Calculated properties

PtRh<sub>2</sub>V in Ama2, orthorhombic / r2SCAN / formation energy per atom: -0.47 eV per atom
Al<sub>7</sub>P<sub>6</sub>Sb in Cm, monoclinic / BEEF-vdW (remark: doubtful: it includes the strain energy of another functional's geometry) / formation energy per atom: -0.55 eV per atom
Ga<sub>2</sub>ZnIr<sub>2</sub>Co<sub>2</sub>Fe in P-4m2, tetragonal / r2SCAN / density of states within about 0.4 eV of the Fermi energy: 0.462 states/eV per atom / spin polarization near E<sub>F</sub>: -28.85 % / maximum site-projected spin moment: 3.131 μ_B / E − E(P4mm ordering): -0.416 meV per atom
cubic Dy4PdGa12 in Im-3m / r2SCAN / Dy 5d partial density of states at the Fermi level per eV per Dy atom: 0.23 / Pd 4d partial density of states at the Fermi level per eV per Pd atom: 0.083 / Ga 4s partial density of states at the Fermi level per eV per Ga atom: 0.052 / Ga 4p partial density of states at the Fermi level per eV per Ga atom: 0.12
InTiHf<sub>2</sub>C in P4/mmm, tetragonal / HSE06 / lowest zone-centre optic mode frequency (negative when imaginary): 124.3 1/cm
W<sub>2</sub>PrNaO<sub>8</sub> in C2/m, monoclinic / r²SCAN shifted to the HSE06 gap / refractive index at 589 nm nearly normal to the ab plane: 2.04 / refractive index along the b axis at 589 nm: 2.06 / 589 nm refractive index along an indicatrix axis inclined at 4° to a: 2.09
AlZn<sub>3</sub>Sr<sub>2</sub> in Cm, monoclinic / r2SCAN / bulk modulus B: 40 GPa
TaSrTlS<sub>4</sub> in P2<sub>1</sub>/m, monoclinic / r²SCAN+rVV10 / EFG V<sub>zz</sub> (Tl): -2.80 ×10²¹ V/m² / η<sub>Q</sub>(Tl): 0.29 / EFG V<sub>zz</sub> (Sr): 3.92 ×10²¹ V/m² / η<sub>Q</sub>(Sr): 0.45 / magnitude of e²qQ/h at the Sr site: 28.9 MHz / highest Sr NQR frequency: 4.74 MHz